Q: What does r2SCAN+rVV10 and r2SCAN give for AsP$_{5}$ (space group No. 8) (remark: signs depend on the cell's orientation)?
A: The piezoelectric modulus e$_{31}$ is -0.04 C/m², the piezoelectric modulus e$_{32}$ is 0.11 C/m², the piezoelectric modulus e$_{33}$ is 0.08 C/m² and the piezoelectric modulus e$_{35}$ is 0.00 C/m².

Task: estimate the r2SCAN+rVV10 and r2SCAN result for Ag$_{2}$BaSiSe$_{4}$ (space group No. 23) (remark: signs depend on the cell's orientation).
Answer: piezoelectric modulus e$_{14}$ -0.01 C/m², piezoelectric modulus e$_{25}$ 0.14 C/m² and piezoelectric modulus e$_{36}$ 0.03 C/m²

Q: What does r2SCAN+rVV10 and r2SCAN give for Se$_{2}$S (space group No. 1) (remark: signs depend on the cell's orientation)?
A: The piezoelectric modulus e$_{21}$ is -0.01 C/m², the piezoelectric modulus e$_{22}$ is -0.09 C/m², the piezoelectric modulus e$_{23}$ is 0.00 C/m², the piezoelectric modulus e$_{24}$ is 0.01 C/m², the piezoelectric modulus e$_{25}$ is 0.00 C/m² and the piezoelectric modulus e$_{26}$ is -0.02 C/m².

Q: What does r2SCAN meta-GGA give for InCa$_{3}$Na$_{3}$P$_{4}$ (space group No. 186) (remark: signs depend on the cell's orientation)?
A: The piezoelectric modulus e$_{15}$ is 0.13 C/m², the piezoelectric modulus e$_{31}$ is 0.31 C/m² and the piezoelectric modulus e$_{33}$ is -0.39 C/m².

Task: estimate the r2SCAN meta-GGA result for InIrZrMg (space group No. 216) (remark: signs depend on the cell's orientation).
Answer: piezoelectric modulus e$_{14}$ -0.70 C/m²

Q: What does r2SCAN meta-GGA give for GaY$_{3}$S$_{6}$ (space group No. 36) (remark: signs depend on the cell's orientation)?
A: The piezoelectric modulus e$_{15}$ is 0.06 C/m², the piezoelectric modulus e$_{24}$ is -0.03 C/m², the piezoelectric modulus e$_{31}$ is -0.09 C/m², the piezoelectric modulus e$_{32}$ is -0.20 C/m² and the piezoelectric modulus e$_{33}$ is 0.11 C/m².

Q: What does r2SCAN+rVV10 and r2SCAN give for ZnBeTe2 (space group I-42d) (remark: signs depend on the cell's orientation)?
A: The piezoelectric modulus e$_{14}$ is -0.10 C/m² and the piezoelectric modulus e$_{36}$ is -0.13 C/m².

Q: What does r2SCAN+rVV10 and r2SCAN give for Ta$_{3}$SBr$_{7}$ (space group No. 8) (remark: signs depend on the cell's orientation)?
A: The piezoelectric modulus e$_{31}$ is 0.05 C/m², the piezoelectric modulus e$_{32}$ is 0.04 C/m², the piezoelectric modulus e$_{33}$ is -0.20 C/m² and the piezoelectric modulus e$_{35}$ is -0.01 C/m².

Task: estimate the r2SCAN+rVV10 and r2SCAN result for ordered CuAlTe$_{1.5}$S$_{0.5}$ (space group No. 5) (remark: signs depend on the cell's orientation).
Answer: piezoelectric modulus e$_{14}$ -0.03 C/m², piezoelectric modulus e$_{16}$ 0.02 C/m², piezoelectric modulus e$_{21}$ 0.03 C/m², piezoelectric modulus e$_{22}$ 0.08 C/m², piezoelectric modulus e$_{23}$ 0.06 C/m² and piezoelectric modulus e$_{25}$ -0.02 C/m²

Task: estimate the r2SCAN meta-GGA result for WCaON$_{2}$ (space group No. 1) (remark: signs depend on the cell's orientation).
Answer: piezoelectric modulus e$_{31}$ -1.56 C/m², piezoelectric modulus e$_{32}$ -2.54 C/m², piezoelectric modulus e$_{33}$ -4.65 C/m², piezoelectric modulus e$_{34}$ 0.47 C/m², piezoelectric modulus e$_{35}$ -0.80 C/m² and piezoelectric modulus e$_{36}$ -0.51 C/m²

Q: What does r2SCAN meta-GGA give for CsB3O5 (space group P212121) (remark: signs depend on the cell's orientation)?
A: The piezoelectric modulus e$_{14}$ is 0.02 C/m², the piezoelectric modulus e$_{25}$ is -0.09 C/m² and the piezoelectric modulus e$_{36}$ is -0.13 C/m².

Q: What does r2SCAN+rVV10 and r2SCAN give for LiC$_{5}$H$_{3}$O$_{2}$N$_{4}$·2H$_{2}$O (space group No. 1) (remark: signs depend on the cell's orientation)?
A: The piezoelectric modulus e$_{21}$ is 0.06 C/m², the piezoelectric modulus e$_{22}$ is 0.03 C/m², the piezoelectric modulus e$_{23}$ is -0.19 C/m², the piezoelectric modulus e$_{24}$ is -0.01 C/m², the piezoelectric modulus e$_{25}$ is 0.10 C/m² and the piezoelectric modulus e$_{26}$ is -0.17 C/m².

Task: estimate the PBEsol+U result for Ni3Cr2O8 (space group C2221) (remark: signs depend on the cell's orientation).
Answer: piezoelectric modulus e$_{14}$ 0.46 C/m², piezoelectric modulus e$_{25}$ -0.33 C/m² and piezoelectric modulus e$_{36}$ 0.07 C/m²

Task: estimate the r2SCAN meta-GGA result for Ca$_{5}$B$_{3}$O$_{9}$F (space group No. 8) (remark: signs depend on the cell's orientation).
Answer: piezoelectric modulus e$_{31}$ 0.38 C/m², piezoelectric modulus e$_{32}$ 0.37 C/m², piezoelectric modulus e$_{33}$ 0.09 C/m² and piezoelectric modulus e$_{35}$ 0.10 C/m²

Task: estimate the r2SCAN meta-GGA result for zinc(II) sulfide (space group No. 186) (remark: signs depend on the cell's orientation).
Answer: piezoelectric modulus e$_{15}$ -0.08 C/m², piezoelectric modulus e$_{31}$ -0.08 C/m² and piezoelectric modulus e$_{33}$ 0.16 C/m²

Q: What does r2SCAN+U and HSE06 give for V$_{2}$TiMnO$_{6}$ (space group No. 1) (remark: signs depend on the cell's orientation)?
A: The piezoelectric modulus e$_{31}$ is -0.37 C/m², the piezoelectric modulus e$_{32}$ is -0.31 C/m², the piezoelectric modulus e$_{33}$ is 0.06 C/m², the piezoelectric modulus e$_{34}$ is -0.14 C/m², the piezoelectric modulus e$_{35}$ is -0.01 C/m² and the piezoelectric modulus e$_{36}$ is 0.06 C/m².

Q: What does r2SCAN+U and HSE06 give for CsVO$_{5}$P (space group No. 19) (remark: signs depend on the cell's orientation)?
A: The piezoelectric modulus e$_{14}$ is -0.06 C/m², the piezoelectric modulus e$_{25}$ is -0.08 C/m² and the piezoelectric modulus e$_{36}$ is -0.03 C/m².

Q: What does r2SCAN meta-GGA give for silicon dioxide (space group No. 20) (remark: signs depend on the cell's orientation)?
A: The piezoelectric modulus e$_{14}$ is 0.01 C/m², the piezoelectric modulus e$_{25}$ is 0.13 C/m² and the piezoelectric modulus e$_{36}$ is -0.03 C/m².

Q: What does r2SCAN meta-GGA give for CuBS$_{2}$ (space group No. 4) (remark: signs depend on the cell's orientation)?
A: The piezoelectric modulus e$_{34}$ is -0.54 C/m² and the piezoelectric modulus e$_{36}$ is 0.11 C/m².

Q: What does r2SCAN meta-GGA give for copper zinc silicon sulfide (space group No. 31) (remark: signs depend on the cell's orientation)?
A: The piezoelectric modulus e$_{15}$ is -0.05 C/m², the piezoelectric modulus e$_{24}$ is -0.06 C/m², the piezoelectric modulus e$_{31}$ is -0.10 C/m², the piezoelectric modulus e$_{32}$ is -0.13 C/m² and the piezoelectric modulus e$_{33}$ is 0.21 C/m².

Task: estimate the r2SCAN meta-GGA result for Zn$_{3}$GeTe$_{2}$F$_{6}$ (space group No. 5) (remark: signs depend on the cell's orientation).
Answer: piezoelectric modulus e$_{34}$ -0.01 C/m² and piezoelectric modulus e$_{36}$ 0.09 C/m²

Q: What does r2SCAN meta-GGA give for Sr6Nb2O11 (space group P1) (remark: signs depend on the cell's orientation)?
A: The piezoelectric modulus e$_{11}$ is -0.14 C/m², the piezoelectric modulus e$_{12}$ is 0.12 C/m², the piezoelectric modulus e$_{13}$ is 0.07 C/m², the piezoelectric modulus e$_{14}$ is 0.01 C/m², the piezoelectric modulus e$_{15}$ is -0.02 C/m² and the piezoelectric modulus e$_{16}$ is -0.11 C/m².

Q: What does r2SCAN+rVV10 and r2SCAN give for GaPSe$_{2}$S$_{2}$ (space group No. 1) (remark: signs depend on the cell's orientation)?
A: The piezoelectric modulus e$_{21}$ is 0.06 C/m², the piezoelectric modulus e$_{22}$ is 0.03 C/m², the piezoelectric modulus e$_{23}$ is 0.03 C/m², the piezoelectric modulus e$_{24}$ is -0.01 C/m², the piezoelectric modulus e$_{25}$ is -0.04 C/m² and the piezoelectric modulus e$_{26}$ is -0.02 C/m².

Q: What does r2SCAN+U and HSE06 give for Y5Mo2O12 (space group Pmn21) (remark: signs depend on the cell's orientation)?
A: The piezoelectric modulus e$_{15}$ is 0.01 C/m², the piezoelectric modulus e$_{24}$ is 0.01 C/m², the piezoelectric modulus e$_{31}$ is 0.27 C/m², the piezoelectric modulus e$_{32}$ is -0.13 C/m² and the piezoelectric modulus e$_{33}$ is 0.23 C/m².

Task: estimate the r2SCAN meta-GGA result for K3V(O2)4 (space group I-42m) (remark: signs depend on the cell's orientation).
Answer: piezoelectric modulus e$_{14}$ -0.11 C/m² and piezoelectric modulus e$_{36}$ -0.49 C/m²

Q: What does r2SCAN+rVV10 and r2SCAN give for ordered Cd$_{0.5}$Zn$_{0.5}$Te$_{0.5}$Se$_{0.5}$ (space group No. 160) (remark: signs depend on the cell's orientation)?
A: The piezoelectric modulus e$_{15}$ is 0.06 C/m², the piezoelectric modulus e$_{22}$ is 0.07 C/m², the piezoelectric modulus e$_{31}$ is 0.05 C/m² and the piezoelectric modulus e$_{33}$ is -0.13 C/m².

Q: What does r2SCAN meta-GGA give for ordered Hf$_{0.75}$Zr$_{0.25}$O$_{2}$ (space group No. 1) (remark: signs depend on the cell's orientation)?
A: The piezoelectric modulus e$_{21}$ is -1.55 C/m², the piezoelectric modulus e$_{22}$ is -1.32 C/m², the piezoelectric modulus e$_{23}$ is -1.83 C/m², the piezoelectric modulus e$_{24}$ is 0.04 C/m², the piezoelectric modulus e$_{25}$ is 0.04 C/m² and the piezoelectric modulus e$_{26}$ is 0.17 C/m².

Task: estimate the r2SCAN meta-GGA result for alpha-WLa$_{2}$O$_{6}$ (remark: signs depend on the cell's orientation).
Answer: piezoelectric modulus e$_{15}$ 0.23 C/m², piezoelectric modulus e$_{24}$ -0.10 C/m², piezoelectric modulus e$_{31}$ 0.48 C/m², piezoelectric modulus e$_{32}$ 0.41 C/m² and piezoelectric modulus e$_{33}$ -0.08 C/m²

Task: estimate the r2SCAN meta-GGA result for RuSi$_{4}$P$_{4}$ (space group No. 1) (remark: signs depend on the cell's orientation).
Answer: piezoelectric modulus e$_{21}$ 0.03 C/m², piezoelectric modulus e$_{22}$ 0.15 C/m², piezoelectric modulus e$_{23}$ 0.14 C/m², piezoelectric modulus e$_{24}$ 0.02 C/m², piezoelectric modulus e$_{25}$ 0.00 C/m² and piezoelectric modulus e$_{26}$ 0.04 C/m²

Task: estimate the r2SCAN and HSE06 result for La3FeGaS7 (space group P63) (remark: signs depend on the cell's orientation).
Answer: piezoelectric modulus e$_{14}$ 0.08 C/m², piezoelectric modulus e$_{15}$ -0.12 C/m², piezoelectric modulus e$_{31}$ -0.22 C/m² and piezoelectric modulus e$_{33}$ 1.71 C/m²

Task: estimate the r2SCAN+U and HSE06 result for BaFe$_{2}$P$_{2}$O$_{8}$ (space group No. 1) (remark: signs depend on the cell's orientation).
Answer: piezoelectric modulus e$_{31}$ 0.05 C/m², piezoelectric modulus e$_{32}$ -0.06 C/m², piezoelectric modulus e$_{33}$ -0.02 C/m², piezoelectric modulus e$_{34}$ -0.07 C/m², piezoelectric modulus e$_{35}$ -0.08 C/m² and piezoelectric modulus e$_{36}$ -0.02 C/m²

Q: What does r2SCAN meta-GGA give for Th3P4-type hafnium(IV) nitride (remark: signs depend on the cell's orientation)?
A: The piezoelectric modulus e$_{14}$ is -1.08 C/m².